1. zinc blende GeSn, at 1.5 GPa: r²SCAN+D3(BJ) density of states N(E) averaged over approximately EF ± 0.2 eV 0.009 states/eV per atom
2. Ge₂TiZr₂(101) slab (P4/mbm, No. 127), 11.6 Å film: LDA density of states N(E) averaged over approximately EF ± 0.2 eV 1.058 states/eV per atom
3. FeGeLa₃ (P4mm, No. 99): PBEsol density of states N(E) averaged over approximately EF ± 0.2 eV 0.512 states/eV per atom
4. Au₂NiZn, (110) slab, about 8 Å thick: TM density of states N(E) averaged over approximately EF ± 0.2 eV 0.481 states/eV per atom
5. CN₃RuW₃ (P6̄m2, No. 187), on the lattice of NbW3CN3: HSE06 density of states N(E) averaged over approximately EF ± 0.2 eV 0.462 states/eV per atom
6. CuPd₅Ti₂ (I4/mmm, No. 139): r2SCAN (remark: doubtful: two programs disagree under PBEsol) density of states N(E) averaged over approximately EF ± 0.2 eV 0.686 states/eV per atom
7. Au₂In₂Sn (P3̄m1, No. 164): rMS-RPBEl (remark: doubtful: the k-mesh, or the interpolation on it, may be too coarse) density of states N(E) averaged over approximately EF ± 0.2 eV 0.375 states/eV per atom
8. AlTi(0001) slab (R3̄m, No. 166), 9.1 Å film: PBEsol density of states N(E) averaged over approximately EF ± 0.2 eV 0.499 states/eV per atom
9. CuRh₂Ti₃ (P3̄m1, No. 164): r2SCAN density of states N(E) averaged over approximately EF ± 0.2 eV 0.966 states/eV per atom
10. Al₃NiPtRh (P4mm, No. 99), -1.2% uniaxial strain along [110]: v2-sregTM density of states N(E) averaged over approximately EF ± 0.2 eV 0.331 states/eV per atom
11. HfZr2N (C2), +1% uniaxial strain along [100], other dimensions held: PBEsol density of states N(E) averaged over approximately EF ± 0.2 eV 0.595 states/eV per atom, energy relative to the unstrained structure 1.265 meV/atom, uniaxial stress (tension positive) 2.341 GPa
12. BaCaTaNbO6 (F-43m), on the lattice of BaSrTaNbO6: HSE06 density of states N(E) averaged over approximately EF ± 0.2 eV 0.233 states/eV per atom
13. HfSi₆TaZr (P2, No. 3): PBEsol density of states N(E) averaged over approximately EF ± 0.2 eV 0.269 states/eV per atom, Hill shear modulus 126.3 GPa, aggregate Young's modulus Y (VRH) 300.5 GPa, VRH Poisson's ratio 0.190, longitudinal wave speed cL in a polycrystal 6.661 km/s, transverse sound velocity vt of the polycrystalline aggregate 4.121 km/s
14. CuNiSc(100) slab (Cmcm, No. 63), 7.9 Å film: r²SCAN+rVV10 density of states N(E) averaged over approximately EF ± 0.2 eV 0.649 states/eV per atom
15. Ti4MgSiC2 (P-6m2): r2SCAN density of states N(E) averaged over approximately EF ± 0.2 eV 0.468 states/eV per atom, Hill shear modulus 79.89 GPa, aggregate Young's modulus Y (VRH) 198.5 GPa, elastic modulus C11 276.4 GPa, elastic modulus C12 73.76 GPa, elastic modulus C13 52.65 GPa
16. Cr₃Mn₄ (I4/mmm, No. 139): r²SCAN+rVV10 density of states N(E) averaged over approximately EF ± 0.2 eV 1.063 states/eV per atom
17. NbP₂Ti (P3̄m1, No. 164), on the lattice of TiWP2: HSE06 density of states N(E) averaged over approximately EF ± 0.2 eV 0.458 states/eV per atom, mean Fermi velocity ⟨vF⟩ 4.492 10⁵ m/s
18. ZrTaC2 (P4/nmm): HSE06 density of states N(E) averaged over approximately EF ± 0.2 eV 0.190 states/eV per atom
19. RhY₃Zn₂ (P4/mmm, No. 123): r2SCAN density of states N(E) averaged over approximately EF ± 0.2 eV 0.636 states/eV per atom
20. La2Ni2SnSiAs2 (P4mm), +0.5% biaxial strain in the (001) plane: r2SCAN density of states N(E) averaged over approximately EF ± 0.2 eV 0.573 states/eV per atom, energy relative to the unstrained structure 0.561 meV/atom, half-trace of the in-plane stress tensor (compression negative) 0.758 GPa
21. Pd₃Pt₃W₂ (C222, No. 21): r²SCAN+SOC density of states N(E) averaged over approximately EF ± 0.2 eV 0.605 states/eV per atom
22. Ba₂N (R3̄m, No. 166): r2SCAN density of states N(E) averaged over approximately EF ± 0.2 eV 0.557 states/eV per atom, mean Fermi velocity ⟨vF⟩ 3.013 10⁵ m/s
23. ThCr2Si2-type Co₂Si₂Sr, +1% biaxial strain in the (001) plane: LDA density of states N(E) averaged over approximately EF ± 0.2 eV 0.541 states/eV per atom, energy relative to the unstrained structure 2.154 meV/atom, half-trace of the in-plane stress tensor (compression negative) 2.015 GPa
24. Pd₂Sn₃ (P6₃/mmc, No. 194), -1.5% biaxial strain in the (10-10) plane: r²SCAN+D3(BJ) density of states N(E) averaged over approximately EF ± 0.2 eV 0.293 states/eV per atom, energy relative to the unstrained structure 4.211 meV/atom, half-trace of the in-plane stress tensor (compression negative) -2.022 GPa
25. Nb2Ru5 (R-3m), on the lattice of Mo2Ru5: r2SCAN density of states N(E) averaged over approximately EF ± 0.2 eV 1.172 states/eV per atom
26. CaAuGa6 (P4/mmm): r2SCAN density of states N(E) averaged over approximately EF ± 0.2 eV 0.245 states/eV per atom
27. BaP₃W (C2/m, No. 12): r2SCAN density of states N(E) averaged over approximately EF ± 0.2 eV 0.328 states/eV per atom
28. Y4AsP2Se (P2/m), +1.5% biaxial strain in the (001) plane, other dimensions held: HSE06 density of states N(E) averaged over approximately EF ± 0.2 eV 0.204 states/eV per atom, energy relative to the unstrained structure 6.569 meV/atom, half-trace of the in-plane stress tensor (compression negative) 2.921 GPa
29. RhTi₂(110) slab (I4/mmm, No. 139), 10.7 Å film: r²SCAN+D3(BJ)-ATM density of states N(E) averaged over approximately EF ± 0.2 eV 0.938 states/eV per atom
30. CLa₆N₂(001) slab (P1̄, No. 2), 8.3 Å film: r2SCAN (remark: doubtful) density of states N(E) averaged over approximately EF ± 0.2 eV 1.088 states/eV per atom
31. SrMg2Sn2 (I4/mmm): PBEsol density of states N(E) averaged over approximately EF ± 0.2 eV 0.418 states/eV per atom, elastic modulus C11 35.00 GPa, elastic modulus C12 35.92 GPa, elastic modulus C13 34.84 GPa, elastic modulus C33 47.73 GPa, elastic modulus C44 0.84 GPa
32. Pt₃TaZn₂ (P4/mmm, No. 123), on the lattice of VPt3Zn2: LDA density of states N(E) averaged over approximately EF ± 0.2 eV 0.321 states/eV per atom